DFT results

r²SCAN run on tetragonal Sr5B4TeO14 (P4/mnc) finished: CV,m at 50 K = 91 J/(mol K), CV,m at 100 K = 197 J/(mol K), CV,m at 200 K = 331 J/(mol K), CV,m at 298 K = 410 J/(mol K), CV,m at 600 K = 521 J/(mol K), CV,m at 1000 K = 566 J/(mol K)
r²SCAN run on tetragonal AgCu7 (I4/mmm) finished: CV,m at 50 K = 54.4 J/(mol K), CV,m at 100 K = 130.4 J/(mol K), CV,m at 200 K = 177.6 J/(mol K), CV,m at 298 K = 188.8 J/(mol K), CV,m at 600 K = 196.8 J/(mol K), CV,m at 1000 K = 198.4 J/(mol K)
r²SCAN run on monoclinic V3Se4 (C2/m) finished: CV,m at 50 K = 38.5 J/(mol K), CV,m at 100 K = 102.9 J/(mol K), CV,m at 200 K = 150.5 J/(mol K), CV,m at 298 K = 163.1 J/(mol K), CV,m at 600 K = 171.5 J/(mol K), CV,m at 1000 K = 173.6 J/(mol K)
r²SCAN run on Zr3O3N2 (Cm) finished: CV,m at 50 K = 16.8 J/(mol K), CV,m at 100 K = 56.0 J/(mol K), CV,m at 200 K = 116.8 J/(mol K), CV,m at 298 K = 149.6 J/(mol K), CV,m at 600 K = 184.0 J/(mol K), CV,m at 1000 K = 193.6 J/(mol K)
r²SCAN+U+rVV10 run on monoclinic VAl2Cl8 (C2/c) finished: CV,m at 50 K = 81 J/(mol K), CV,m at 100 K = 152 J/(mol K), CV,m at 200 K = 218 J/(mol K), CV,m at 298 K = 243 J/(mol K), CV,m at 600 K = 265 J/(mol K), CV,m at 1000 K = 271 J/(mol K)
r²SCAN run on cubic TiMg6O8 (Fm-3m) finished: CV,m at 50 K = 10 J/(mol K), CV,m at 100 K = 68 J/(mol K), CV,m at 200 K = 202 J/(mol K), CV,m at 298 K = 274 J/(mol K), CV,m at 600 K = 345 J/(mol K), CV,m at 1000 K = 363 J/(mol K)
r²SCAN+rVV10 run on tetragonal MnMgSe2 (P-4m2) finished: CV,m at 50 K = 31.6 J/(mol K), CV,m at 100 K = 61.2 J/(mol K), CV,m at 200 K = 86.0 J/(mol K), CV,m at 298 K = 92.8 J/(mol K), CV,m at 600 K = 98.0 J/(mol K), CV,m at 1000 K = 99.2 J/(mol K)
r²SCAN+rVV10 run on monoclinic Sn3Cs2Sb2S10 (P21/c) finished: CV,m at 50 K = 150 J/(mol K), CV,m at 100 K = 258 J/(mol K), CV,m at 200 K = 359 J/(mol K), CV,m at 298 K = 391 J/(mol K), CV,m at 600 K = 415 J/(mol K), CV,m at 1000 K = 422 J/(mol K)